Computed values

Q: What does PBEsol give for LaFe4Al8 [I4/mmm]?
A: The volume of the conventional unit cell (Z = 2) is 382.4 Å³.

Task: estimate the PBEsol result for Cu2GaGe3 [P-4m2].
Answer: volume of the conventional unit cell (Z = 1) 98.37 Å³

Task: estimate the HSE06 result for Co2N [Pnnm].
Answer: volume of the conventional unit cell (Z = 2) 52.14 Å³ and volume per atom 8.690 Å³

Task: estimate the LDA result for Ca2SbI [R-3m].
Answer: volume of the conventional unit cell (hexagonal axes) 380.1 Å³ and number of formula units Z 3

Q: What does r2SCAN+rVV10 give for TiCu3Zn [Cmcm]?
A: The volume of the conventional unit cell (20 atoms) is 252.2 Å³.

Q: What does r2SCAN+rVV10 give for NiICl [I4/m]?
A: The volume of the conventional unit cell is 598.6 Å³ and the number of formula units Z is 8.

Q: What does MACE-MPA-0+D3(BJ) (machine-learned potential) give for AsSeI [C2/m]?
A: The volume of the conventional unit cell (Z = 4) is 353.2 Å³.

Q: What does r²SCAN give for Sn3PO4F3 [R3]?
A: The volume of the conventional unit cell (hexagonal axes, Z = 3) is 574.1 Å³ and the volume per atom is 17.40 Å³.

Q: What does PBEsol give for CaLaGdCu6 [P6/mmm]?
A: The volume of the conventional unit cell is 338.1 Å³, the number of formula units Z is 2 and the volume per atom is 18.78 Å³.

Task: estimate the PET-OMAD-S (machine-learned potential) result for ZrGeO4 [Cmmm].
Answer: volume of the conventional unit cell (Z = 2) 133.2 Å³ and volume per atom 11.10 Å³

Q: What does r²SCAN give for BaGeP2 [I-42d]?
A: The volume of the conventional unit cell is 415.1 Å³ and the number of atoms in the cell is 16.

Q: What does PET-MAD-S 1.6 (machine-learned potential) give for La3Cd [Pm-3m]?
A: The volume of the conventional unit cell (Z = 1) is 127.8 Å³.

Task: estimate the r²SCAN result for Pa2InSb [I4/mmm].
Answer: volume of the conventional unit cell 208.8 Å³ and number of atoms in the cell 8

Q: What does HSE06 give for Y3Mn2In3 [P-62m] (remark: doubtful)?
A: The volume of the conventional unit cell (8 atoms) is 202.2 Å³ and the volume per atom is 25.28 Å³.

Task: estimate the SevenNet-l3i5 (machine-learned potential) result for Cd4SSe3 [P4/mmm].
Answer: volume of the conventional unit cell 184.6 Å³, number of formula units Z 1 and volume per atom 23.08 Å³

Q: What does r²SCAN give for LaIn2Pb [P4/mmm]?
A: The volume of the conventional unit cell (4 atoms) is 112.5 Å³.

Task: estimate the MACE-MPA-0 (machine-learned potential) result for LaRuAuGa2 [P4/nmm] (remark: doubtful: it relaxed to a cell whose proportions differ from the given one's by over 8%).
Answer: volume of the conventional unit cell (10 atoms) 206.0 Å³ and volume per atom 20.60 Å³

Q: What does GFN1-xTB (tight binding) give for WMo3S4Se4 [Pm] (remark: doubtful: it relaxed to a cell whose proportions differ from the given one's by over 8%)?
A: The volume of the conventional unit cell is 222.8 Å³, the number of formula units Z is 1 and the volume per atom is 18.57 Å³.

Task: estimate the PET-OMat-S+D3(BJ) (machine-learned potential) result for Ca2HgO3 [R-3m].
Answer: volume of the conventional unit cell (hexagonal axes) 287.2 Å³, number of formula units Z 3 and volume per atom 15.96 Å³

Q: What does PET-OMat-S (machine-learned potential) give for W2ReO9 [Cmmm]?
A: The volume of the conventional unit cell (Z = 2) is 339.6 Å³.

Q: What does HSE06 give for Ir2ZnAl [Fm-3m]?
A: The volume of the conventional unit cell is 214.5 Å³, the number of formula units Z is 4 and the volume per atom is 13.40 Å³.

Task: estimate the SevenNet-l3i5 (machine-learned potential) result for Sr4CaTe5 [R-3m].
Answer: volume of the conventional unit cell (hexagonal axes) 1106 Å³ and number of atoms in the cell 30

Task: estimate the LDA result for Ru2FeSn [Fm-3m].
Answer: volume of the conventional unit cell (16 atoms) 225.7 Å³

Task: estimate the PET-MAD-S 1.6 (machine-learned potential) result for KZnSH [R-3m].
Answer: volume of the conventional unit cell (hexagonal axes, 24 atoms) 467.1 Å³